## Na2CuCrF7 (Pnma)
r²SCAN+U results
K/μ: 1.72
longitudinal elastic wave velocity (vl): 5.06 km/s
transverse acoustic velocity: 2.89 km/s
average sound velocity: 3.21 km/s
Debye temp.: 413 K
minimum lattice thermal conductivity κ_min: 1.1 W m⁻¹ K⁻¹

## BaGa2Se2S2 (Cccm), at 600 K
r²SCAN+rVV10 results
median phonon mean free path for heat conduction: 13 nm
v_median of heat-carrying phonons: 1.9 km/s
median lifetime of the phonons responsible for heat conduction: 6.8 ps

## SrSn3Se4 (Pm), holes
HSE06 with spin–orbit coupling results
maximum power factor divided by relaxation time at room temperature: 4.2 ×10¹⁰ W/(m K² s)
maximum power factor divided by relaxation time at 600 K: 14 ×10¹⁰ W/(m K² s)
maximum power factor divided by relaxation time at 900 K: 27 ×10¹⁰ W/(m K² s)

## Sc3Pd3Ge2Si (P-62m)
r2SCAN results
atomic volume: 16.8 Å³/atom

## ordered Hf0.5Zr0.5O2 (P21)
r²SCAN+rVV10 results
magnetization M: 0.00 Bohr magnetons per atom

## Sc5Zn4Ga (P4/mmm)
r2SCAN results
bulk elastic modulus: 83 GPa

## Ta4GaC2S (P-6m2)
r2SCAN results
bulk elastic modulus: 209 GPa

## CaBi2 (I41/amd)
r²SCAN+rVV10 results
real part of the dielectric function at 633 nm: -7.6
imaginary part of the dielectric constant at a wavelength of 633 nm: 22

## Ti3S4 (C2/m)
r2SCAN results
remark: the magnetic order is undecided
max. atomic moment: 0.71 Bohr magnetons
saturation magnetic polarisation Js: 0.12 T
absolute DOS spin polarization at EF: 34 %
E(lowest non-FM order) − E(FM): 1 meV per magnetic atom

## HfZrZn2Ga (Amm2)
r2SCAN results
plasma frequency ωp: 3.38 eV
root mean square (RMS) electron velocity on the Fermi surface: 4.31 ×10⁵ m/s
product of electrical resistivity ρ and carrier mean free path λ: 19.5 ×10⁻¹⁶ Ω m²
ωp,min: 3.11 eV
ħω_p (max): 3.85 eV
resistivity × MFP along the best axis: 15.1 ×10⁻¹⁶ Ω m²

## Mn4Cu2Ga2N (P4/mmm)
r2SCAN results
bulk elastic modulus: 101 GPa

## Rb6Sn5I6F10 (C2/m)
r²SCAN+rVV10 results
phonon free energy at 50 K: 24 meV/atom
phonon free energy at 100 K: 15 meV/atom
phonon free energy at 200 K: -14 meV/atom
phonon free energy at 298 K: -55 meV/atom
phonon free energy at 600 K: -223 meV/atom
phonon free energy at 1000 K: -505 meV/atom

## ordered Cd0.75Zn0.25O (Pmn21), F incorporated on the O sublattice (F_{O}), site 2a at 0 0.83 0.14, in the growth that favours it most
r²SCAN with HSE06 band edges results
remark: Its formation energy is below zero at every Fermi level, so either the crystal takes up this defect in bulk, or a competing phase that would limit it isn't listed
defect formation energy at the valence band maximum (q = +1): -1.76 eV
defect formation energy at the valence band maximum (q = 0): -0.47 eV

## HfPtIn5 (P4/mmm)
r2SCAN results
atomic volume: 22.1 Å³/atom

## Cu2MnTi3S8 (R-3m)
r2SCAN results
bulk elastic modulus: 90 GPa

## Cr2FeIr9 (P4/mmm)
r2SCAN results
Cr 3d PDOS per atom integrated over occupied states: 5.0
EF-referenced center of mass of the occupied Cr 3d partial DOS: -2.55 eV
Fe 3d PDOS per atom integrated over occupied states: 6.5
EF-referenced center of mass of the occupied Fe 3d partial DOS: -3.76 eV
Ir 5d PDOS per atom integrated over occupied states: 7.9
EF-referenced center of mass of the occupied Ir 5d partial DOS: -3.70 eV

## Na3MnF7 (Cm)
r²SCAN+U results
effective density of states in the valence band at room temperature: 3.8e+21 per cm³
spacing between the uppermost valence band and the next one of like spin: 0.32 eV
depth of the opposite-spin valence-band top below the VBM: 0.01 eV

## SrO(100) [Fm-3m]/NaNO3(10-14) [R-3c] stack
r²SCAN+rVV10 results
interfacial work of separation: 0.345 J/m^2
minimum atom–atom distance between film and substrate: 2.41 Å
interface dipole Δ: -0.0242 eV

## WN2 (R-3m)
LDA results
E_f: -0.41 eV/atom

## Cu4ZrS4 (I-42m)
r²SCAN+D3(BJ) results
harmonic average of the effective mass of holes over crystal directions: 2.461 m_e

## Rh8Ir (I4/mmm)
r2SCAN results
interband part of Im ε(ω) at a photon energy of 0.5 eV: 122
interband part of Im ε(ω) at a photon energy of 0.75 eV: 71
interband part of Im ε(ω) at a photon energy of 1 eV: 59
interband part of Im ε(ω) at a photon energy of 1.25 eV: 53
interband part of Im ε(ω) at a photon energy of 1.5 eV: 49
interband part of Im ε(ω) at a photon energy of 2 eV: 32

## ScAuSn(110) [F-43m]/ZrO2(100) [P42/nmc] stack
r²SCAN+rVV10 results
interfacial work of separation: 1.60 J/m^2
minimum atom–atom distance between film and substrate: 1.95 Å
interface dipole Δ: 1.30 eV

## Mg2Cd3Se2Te3 (Cm), (010) surface, 6.7 Å film
PBEsol results
surface ionization potential (IP): 5.52 eV

## Fe3Co4Al (P4/mmm)
r2SCAN results
elastic tensor component C11: 387 GPa
elastic tensor component C12: 78.1 GPa
elastic tensor component C13: 147 GPa
elastic tensor component C33: 310 GPa
elastic tensor component C44: 156 GPa
elastic tensor component C66: 85.2 GPa

## ordered Sn0.5Si0.5C (Cm)
HSE06 results
remark: doubtful
theoretical band gap Eg: 0.63 eV

## Na2Pt2P2SO7 (Cm)
HSE06 results
remark: doubtful: it includes the strain energy of another functional's geometry
E_mix (ref. NaPtPS4 and NaPtPO4, both I4/mcm): 16.50 meV/atom

## AgMgF6 (P-31c)
r2SCAN results
largest magnetic moment from the spin density integrated over an atomic sphere: 0.40 Bohr magnetons
avg. spin splitting (VBM − 1 eV to VBM): 0.032 eV
avg. spin splitting (CBM to CBM + 1 eV): 0.020 eV

## VWSe2S2 (P-6m2)
r²SCAN+rVV10 results
298 K rms displacement ⟨u_c²⟩^(1/2) of vanadium atoms: 0.096 Å
square root of the mean-square displacement (MSD) of V along an axis normal to c at 298 K: 0.070 Å
298 K rms displacement ⟨u_c²⟩^(1/2) of tungsten atoms: 0.076 Å
square root of the mean-square displacement (MSD) of W along an axis normal to c at 298 K: 0.059 Å
298 K rms displacement ⟨u_c²⟩^(1/2) of selenium atoms: 0.091 Å
square root of the mean-square displacement (MSD) of Se along an axis normal to c at 298 K: 0.080 Å

## Mo3PdSe8 (R-3)
v2-sregTM results
N(E) within ~0.4 eV of EF: 0.402 states/eV per atom
spin polarization ratio near the Fermi energy: -33.73 %
largest local magnetic moment (spin contribution): 1.521 Bohr magnetons

## Co4Ni3Pd (P4/mmm), double counting: fixed, bands: r2scan, kelvin: 600
r²SCAN+DMFT at 600 K with a fixed double counting results
magnetic-ion contribution to the states at the poorer edge of the DMFT gap (0 if there is no gap or a wide band sets it): 0.00 %

## YOF (yttrium oxyfluoride) (Pnma), negative charge carriers (e⁻)
r²SCAN with spin–orbit coupling results
Seebeck coefficient at 600 K and a carrier concentration of 1e+18 cm⁻³: -827 uV/K
Seebeck coefficient at 600 K and a carrier concentration of 1e+19 cm⁻³: -629 uV/K
Seebeck coefficient at 600 K and a carrier concentration of 1e+20 cm⁻³: -431 uV/K
Seebeck coefficient at 600 K and a carrier concentration of 1e+21 cm⁻³: -233 uV/K

## Re4CoNiSn6 (Immm)
vdW-DF-C09 results
N(E) within ~0.4 eV of EF: 0.705 states/eV per atom